Calculated properties

| formula | method | result |
|---|---|---|
| Al(111) on V<sub>2</sub>O<sub>5</sub>(001) | r2SCAN+rVV10 | shortest interfacial contact distance 1.76 angstrom; interface dipole -3.13 eV |
| Mo<sub>2</sub>C(101) on tetragonal HfO<sub>2</sub>(101) | r2SCAN+rVV10 | shortest interfacial contact distance 2.09 angstrom; interface dipole -0.364 eV |
| SiO<sub>2</sub>(100) [P4<sub>1</sub>2<sub>1</sub>2] on Ga<sub>2</sub>AsP(100) [zincblende (110)] | r2SCAN+rVV10 | shortest interfacial contact distance 1.66 angstrom |
| V<sub>3</sub>Si(110) on hexagonal CdS(11-20) | r2SCAN+rVV10 | shortest interfacial contact distance 2.28 angstrom; interface dipole -0.620 eV |